Calculated properties

InGaZnO4 in R3m by MACE-MPA-0+D3(BJ) (machine-learned potential) -> volume of the conventional unit cell (hexagonal axes) 251.7 Å³, number of atoms in the cell 21